DFT results

Crystal  Symmetry  Case  Functional  Remark  Result
ordered Ba0.6Ca0.4  Cmcm  -  DFT (r2SCAN)  -  site-resolved magnetic moment (Ca) -0.07 μ_B
YSc2HfS6  R3  -  DFT (r2SCAN)  -  EFG Vzz (Y) 0.58 ×10²¹ V/m²; Y quadrupolar asymmetry parameter ηQ 0.00; EFG Vzz (Hf) -5.13 ×10²¹ V/m²; Hf quadrupolar asymmetry parameter ηQ 0.00; magnitude of e²qQ/h at the Hf site 418 MHz; position of the highest-frequency peak in the hafnium NQR spectrum 89.6 MHz
β-Er2Si2O7  -  at a temperature of 600 K  DFT (r2SCAN)  -  third- to second-order force ratio F3/F2 in percent at classical thermal displacements 19; percentage contribution of four-phonon processes to the scattering of heat-carrying phonons 20; off-diagonal contribution to lattice thermal conductivity in percent 11
YFe2GeSi  I4mm  -  HISS  doubtful: it relaxed to a cell whose proportions differ from the given one's by over 8%; without LO-TO splitting  top zone-centre optical mode 390 cm^-1
Ca3MgN2  C2/m  -  r2SCAN+rVV10  -  Im ε_inter at ħω = 0.5 eV 17; Im ε_inter at ħω = 0.75 eV 3.6; Im ε_inter at ħω = 1 eV 1.3; Im ε_inter at ħω = 1.25 eV 0.89; Im ε_inter at ħω = 1.5 eV 0.82; Im ε_inter at ħω = 2 eV 2.8
La2Ir3CuAl4  P-4m2  -  DFT (r2SCAN)  -  C11 157 GPa; C12 95.6 GPa; C13 115 GPa; C33 159 GPa; C44 35.9 GPa; C66 7.4 GPa
monoclinic L-histidine (C6H9N3O2)  -  -  r2SCAN+rVV10  -  ΔE_hull 141 meV per atom; E_coh 4.70 eV/atom; density 1.53 g/cm3
C8H17N3O5  P2_1  -  r2SCAN+rVV10 shifted to the HSE06 gap  -  direct absorption onset at α = 1 μm⁻¹ 6.50 eV; calculated excess of the optical onset over the energy gap 0.09 eV; direct absorption onset at α = 10 μm⁻¹ 6.77 eV; coefficient of direct absorption for 589 nm light 0.00 per μm; maximum theoretical PV efficiency for a 0.5-micrometer-thick absorber (direct absorption only) 0.0 %